CrAl (P4/nmm); r2SCAN meta-GGA; magnetization M 0.00 μB/atom
WMo2Se2S4 (P3m1); r2SCAN+rVV10; calculated density 6.27 g/cm3
C20H14Cl2N2 (P-1); r2SCAN+rVV10; average Bader volume per C atom 10.5 Å³; average Bader volume per H atom 6.7 Å³; average Bader volume per N atom 13.7 Å³; average Bader volume per Cl atom 30.2 Å³
HfTaB3 (Cmcm); r2SCAN meta-GGA; shear elastic modulus 240 GPa; elastic modulus (E) 558 GPa
SbGaSe2Te (Pm), isolated sheet, number of layers: 1; r2SCAN+D3(BJ); computed Eg 0.85 eV
CaVOS2 (C2/m); r2SCAN meta-GGA; centroid of the Ca-projected phonon DOS 188 cm-1; centroid of the V-projected phonon DOS 193 cm-1; centroid of the O-projected phonon DOS 408 cm-1; centroid of the S-projected phonon DOS 232 cm-1
Sr3MgPtO6 (R-3c), N replacing O (NO); DD-RSH-CAM; (+/0) thermodynamic transition level above the valence band edge 1.85 eV; donor ionization energy (+/0) 4.29 eV; acceptor ionization energy (0/-) 3.25 eV; (0/-) thermodynamic transition level below the conduction band edge 2.89 eV
Sc5PtZn4 (P4/mmm); r2SCAN meta-GGA; interband part of Im ε(ω) at a photon energy of 3 eV 9.5; interband part of Im ε(ω) at a photon energy of 5 eV 9.8
K3BiAs6Se12 (P-3); r2SCAN+rVV10; computed minimum vertical gap between the valence and conduction bands 1.70 eV; computed band gap including spin-orbit coupling 1.48 eV
Ni2Ge contact to α-Ga2O3(11-20); r2SCAN with HSE06 band edges (remark: this method failed its lab check); n-type Schottky barrier height 1.68 eV; p-type Schottky barrier height 2.95 eV
InPTe (C2/m); r2SCAN+D3(BJ); calculated density 5.269 g/cm3; mean distance to the closest neighbouring atom 2.582 angstrom; lattice constant a 13.19 angstrom; unit cell dimension b 3.973 angstrom; cell parameter along the c axis 7.715 angstrom; ∠(a, c) of the conventional cell 121.5 degrees
La2USe5 (Pnma); r2SCAN+rVV10; conduction-band effective mass 2.00 m_e
C15H17O4P (P2_1); r2SCAN+rVV10; cell volume per atom 9.2 Å^3/atom
Na4Li2PtAs4 (P4/mnc); r2SCAN+rVV10; K0 52 GPa
Pt2InGe (Pmmn); r2SCAN meta-GGA; interband part of Im ε(ω) at a photon energy of 0.5 eV 40; interband part of Im ε(ω) at a photon energy of 0.75 eV 36; interband part of Im ε(ω) at a photon energy of 1 eV 18; interband part of Im ε(ω) at a photon energy of 1.25 eV 16; interband part of Im ε(ω) at a photon energy of 1.5 eV 14; interband part of Im ε(ω) at a photon energy of 2 eV 11
La3Ru2Cu4 (C2/m), (001) surface, 8.0 Å film; r2SCAN meta-GGA; work function 3.30 eV
Ag2MgSiSe4 (I-42m), electrons; r2SCAN + spin-orbit coupling; peak thermoelectric power factor per relaxation time at 300 K 1.6 ×10¹⁰ W/(m K² s); peak thermoelectric power factor per relaxation time at 600 K 4.5 ×10¹⁰ W/(m K² s); peak thermoelectric power factor per relaxation time at 900 K 8.0 ×10¹⁰ W/(m K² s)
Rh2MoO6 (P-31m); HSE06 hybrid DFT; computed Eg 0.78 eV
Fm-3m VN(100) on Pna21 BiInO3(110); r2SCAN+rVV10 with HSE06 band edges (remark: this method failed a lab check: a barrier's change between two metals on one substrate); p-type Schottky barrier height 2.56 eV
LiIn2BiS2 (I-4m2); r2SCAN meta-GGA; electronic density of states near the Fermi level (within about 0.2 eV) 0.135 states/eV per atom
SnTe2 (P-3m1), Sn-119 Mossbauer data; r2SCAN+rVV10; Sn Mössbauer isomer shift with respect to CaSnO3 or SnO2 1.81 mm/s; tin quadrupole splitting Δ -0.07 mm/s; principal component of the electric field gradient at the tin site 0.90 ×10²¹ V/m²; asymmetry parameter η of the Sn EFG tensor 0.00
PbMn2O5 (P-1); r2SCAN+U+rVV10; magnetization M 0.00 μB/atom
MgPtAl3 (Pnma); r2SCAN meta-GGA; Pt-5d N(EF) per eV per Pt atom 0.14; Al-3p N(EF) per eV per Al atom 0.24
BaFeN3 (Pmc2_1); r2SCAN meta-GGA; b-axis electron effective mass 0.93 m_e; electron effective mass me* along the c direction 2.0 m_e; effective electron mass in the a direction 2.6 m_e
Cd2OSe (I-42d); r2SCAN meta-GGA (remark: without LO-TO splitting); top zone-centre optical mode 429 cm-1
CsTlTeF6 (P3); r2SCAN meta-GGA; conduction-band effective mass 1.20 m_e
CdIn4As4Se (R3m), As on the Se site (AsSe); HSE06 hybrid DFT; acceptor ionization energy (0/-) 0.04 eV; (0/-) thermodynamic transition level below the conduction band edge 0.39 eV
Zr3Ag2Zn4 (P-3m1); r2SCAN meta-GGA (remark: metallic, and in good metals electrons carry most of the heat); bulk-to-shear modulus ratio 3.46; longitudinal wave speed cL 4.44 km/s; speed of sound (transverse waves) 2.03 km/s; average speed of sound 2.29 km/s; Debye temperature 262 K; κph,min 0.70 W m-1 K-1
TbPO4 (I4_1/amd), missing Tb atom (VTb); r2SCAN with HSE06 band edges (remark: 4f levels left out); (2-/3-) thermodynamic transition level above the valence band edge 2.57 eV; (2-/3-) thermodynamic transition level below the conduction band edge 5.31 eV
Mn5CrO8 (C2/m), at 300 K; r2SCAN+U; phonon thermal conductivity 13 W m-1 K-1; lattice contribution to thermal conductivity in the isotopically pure limit 13 W m-1 K-1; lattice thermal conductivity including grain-boundary scattering (100 nm grains) 7.5 W m-1 K-1; lattice thermal diffusivity αL 4.4 mm²/s; CV per unit volume 2.86 MJ/(m³ K); heat-capacity-weighted mean anharmonic linewidth relative to frequency (%) 1.5
Pt2MoS6 (C2/m); r2SCAN-L (remark: doubtful: it includes the strain energy of another functional's geometry); E_f -0.44 eV atom⁻¹
Ca2Sc4Sb3O2 (I4/mmm); r2SCAN meta-GGA; principal component of the electric field gradient at the calcium site -0.72 ×10²¹ V/m²; asymmetry parameter η of the Ca EFG tensor 0.00; magnitude of CQ(Ca) 0.708 MHz; highest pure quadrupole resonance frequency of calcium 0.152 MHz; principal component of the electric field gradient at the scandium site -3.69 ×10²¹ V/m²; asymmetry parameter η of the Sc EFG tensor 0.96